Cd₃Au (Pm3̄m) by PBEsol → cell volume (4 atoms) 76.71 Å³
P-phase sodium niobate by vdW-DF2 → cell volume (40 atoms) 502.8 Å³
YAgS2 (C2) by vdW-DF3-opt1 → cell volume 172.1 Å³, number of formula units Z 2
InYNa₂I₆ (R3) by PBEsol → cell volume (hexagonal axes, 30 atoms) 1192 Å³, volume per atom 39.73 Å³
Hg₃Cd₅Se₆Te₂ (R3m) by Stillinger-Weber (force field) → cell volume (hexagonal axes) 1408 Å³, number of formula units Z 3
K5NpO4(O2)2 (I-4) by r2SCAN → cell volume (28 atoms) 460.9 Å³, volume per atom 16.46 Å³
Zn₃NiTi (Pm3̄m) by r2SCAN → cell volume 204.9 Å³, number of atoms in the cell 15
Ni₃Rb₂Se₄ (Fmmm) by r²SCAN+rVV10 → cell volume (Z = 4) 864.0 Å³
TaAu2Pd (Pmmn) by PET-OMat-S (machine-learned potential) → cell volume (8 atoms) 135.2 Å³
GaCuLa₄O₈ (C2/m) by PBEsol → cell volume (Z = 2) 385.1 Å³
2H-SnS2 (P-3m1) by PBE+D3(BJ) → cell volume (Z = 1) 67.70 Å³
Zn₂ScY₂ (Immm) by r2SCAN → cell volume (10 atoms) 241.6 Å³
Co₂Ru₂NbTi (Imm2) by r2SCAN → cell volume (Z = 2) 164.5 Å³
GaAuMo₂ (P4/mmm) by revPBE → cell volume (4 atoms) 64.46 Å³
C4H7N3Te2 (P21/c) by r²SCAN+D3(BJ) (remark: doubtful: the cells may differ in a second way, such as a distortion that only some of them made, so their differences needn't come from the stated change) → cell volume (Z = 4) 853.9 Å³
potassium bromate (KBrO₃) (R3m) by HSE06 → cell volume (hexagonal axes) 268.6 Å³, number of formula units Z 3, volume per atom 17.91 Å³